Calculated properties

1. Hf$_4$MgN$_5$ (I4/m): r2SCAN net magnetic moment 0.00 μB/formula unit
2. BrCl$_5$Cr$_2$ (Cm): r2SCAN+rVV10 (remark: the magnetic order is undecided) net magnetic moment per formula unit 6.0 μB
3. F$_2$H$_2$MgSr (Cmc2$_1$): r2SCAN+rVV10 total spin moment 0.00 μB/formula unit
4. Ba$_3$Mo$_3$O$_{20}$Rb$_2$Re$_2$ (I4$_1$/a): r2SCAN net magnetic moment per formula unit 0.00 μB
5. Li2B2C (Cm): r2SCAN+rVV10 total magnetic moment 0.00 μB/formula unit
6. CeGa$_2$Ir$_2$ (I4/mmm): revPBE (remark: another spin order may be lower) total spin moment 0.77 μB per formula unit
7. La2Te3 (Pnma): r2SCAN+rVV10 total magnetic moment 0.00 μB per formula unit
8. Hf$_2$N$_2$Se (P-3m1): r2SCAN total magnetic moment 0.00 μB per formula unit
9. sodium manganese trifluoride (NaMnF$_3$) (Pm-3m): PBEsol0 (remark: not the ground state) total magnetic moment 5.0 μB/formula unit
10. Al$_3$Co$_4$Ni$_2$ (P-3m1): r2SCAN (remark: another spin order may be lower) net magnetic moment per formula unit 6.60 μB
11. CCr$_2$Mg (P6$_3$/mmc): r2SCAN net magnetic moment 0.00 μB/formula unit
12. Ag$_2$CoF$_3$O$_4$S (P1): r2SCAN total spin moment 0.00 μB per formula unit
13. Ag$_2$O$_7$Ru$_2$ (Imma): r2SCAN (remark: the magnetic order is undecided) magnetic moment per formula unit 1.2 μB
14. Br$_3$FeH$_4$N (P6$_3$): HSE06 (remark: another spin order may be lower) magnetic moment per formula unit 4.00 μB
15. K$_2$Ni$_2$O$_{13}$Ta$_4$ (C2/m): PBE+U (remark: another spin order may be lower) total spin moment 4.0 μB/formula unit
16. BiCoK$_3$MgO$_6$ (C2): PBEsol+SOC (remark: another spin order may be lower) magnetic moment 3.00 μB/formula unit
17. Co$_9$P (P4/m): PBE magnetic moment 13.27 μB/formula unit
18. AgNi$_5$ (P4/mmm): r2SCAN (remark: another spin order may be lower) net magnetic moment per formula unit 3.52 μB
19. IrVO4 (P21212): r2SCAN total magnetic moment 0.00 μB per formula unit
20. KLiS (P2$_1$3): r2SCAN total spin moment 0.00 μB per formula unit
21. Ag$_2$Cl$_8$PbPu (P-1): r2SCAN+U magnetic moment 0.00 μB per formula unit
22. Hf3Nb2Sb3 (I4cm): r2SCAN net magnetic moment 0.00 μB/formula unit
23. O$_4$Rb$_5$Yb (Pmmn): r2SCAN net magnetic moment 0.00 μB/formula unit
24. Co$_6$EuGa$_6$ (P6/mmm): PBE+U (remark: another spin order may be lower) total magnetic moment per formula unit 3.60 μB